DFT results

γ-gallium selenide, Se 3d core level, reference: 2H-NbSe2, in space group 194
functional: r2SCAN
binding energy from the valence band top: 54.25 eV
binding energy shift: 1.15 eV
initial state part of the shift: 0.52 eV
screening part of the shift: 0.63 eV

ordered In0.875Al0.125P [F-43m], P 2p core level, reference: CoP, in space group 62
functional: r2SCAN
binding energy from the valence band top: 127.59 eV
binding energy shift: -1.91 eV
initial state part of the shift: -2.28 eV
screening part of the shift: 0.37 eV

ZnInGaO4 [R3m], O 1s core level
functional: HSE06
binding energy from the valence band top: 526.98 eV

orthorhombic TiLa2O5, La 3d5/2 core level
functional: HSE06
binding energy from the valence band top: 826.77 eV

Al3BN4 [Cm], N 1s core level, reference: TiN, in space group 225
functional: r2SCAN
binding energy from the valence band top: 395.23 eV
binding energy shift: -1.94 eV
initial state part of the shift: -3.56 eV
screening part of the shift: 1.62 eV

Hf3CeO8 [P1], O 1s core level, reference: IrO2, in space group 136
functional: r2SCAN
binding energy from the valence band top: 527.77 eV
binding energy shift: -2.23 eV
initial state part of the shift: -3.56 eV
screening part of the shift: 1.34 eV

Y4C3 [I-43d], Y 3d core level, reference: yttrium, in space group 194
functional: r2SCAN
binding energy from the valence band top: 155.40 eV
binding energy shift: -0.40 eV
initial state part of the shift: -1.24 eV
screening part of the shift: 0.84 eV

Ti2MgO4 [I41/a], Mg 2p3/2 core level
functional: r2SCAN+U
binding energy from the valence band top: 51.84 eV